formula, space group, theory, result
MgMn2O8 (magnesium manganese oxide), #164, r2SCAN+rVV10, "area-normalized exfoliation energy 20.8 meV/Å^2; E_exf 51 meV atom⁻¹; ionisation energy I of the free-standing layer 8.72 eV; monolayer EA 6.62 eV; single-layer thickness (outermost atoms, center to center) 6.57 Å"
TaS3, P21/m, r2SCAN+rVV10, "area-normalized exfoliation energy 27.5 meV/Å^2; E_exf 57 meV atom⁻¹; density of states D(E_F) of the free-standing layer 0.24 per eV per atom; work function W of the 2D sheet 4.96 eV; single-layer thickness (outermost atoms, center to center) 5.73 Å"
intermetallic Ba6PdPt2, #162, r2SCAN+rVV10, area-normalized exfoliation energy 32.9 meV/Å^2; E_exf 196 meV atom⁻¹; exfoliation energy for a more favorable stacking order 33.1 meV/Å^2; density of states D(E_F) of the free-standing layer 0.83 per eV per atom; work function W of the 2D sheet 2.52 eV
Hf2Zr3P2Te4, #166, r2SCAN+rVV10, area-normalized exfoliation energy 22.8 meV/Å^2; E_exf 26 meV atom⁻¹; density of states D(E_F) of the free-standing layer 0.24 per eV per atom; monolayer band overlap 0.65 eV; work function W of the 2D sheet 5.19 eV
tungsten diselenide (WSe2), #12, r2SCAN+rVV10, "area-normalized exfoliation energy 20.7 meV/Å^2; E_exf 67 meV atom⁻¹; work function W of the 2D sheet 5.21 eV; single-layer thickness (outermost atoms, center to center) 3.75 Å; center-to-center distance between adjacent layers in the bulk 6.62 Å"
NiTeSe, #156, r2SCAN+rVV10, "area-normalized exfoliation energy 38.8 meV/Å^2; E_exf 154 meV atom⁻¹; density of states D(E_F) of the free-standing layer 0.57 per eV per atom; work function difference ΔΦ between the two faces of the monolayer 0.87 eV; single-layer thickness (outermost atoms, center to center) 2.63 Å"
Sn5Se6, R-3m, optB86b-vdW, area-normalized exfoliation energy 26.8 meV/Å^2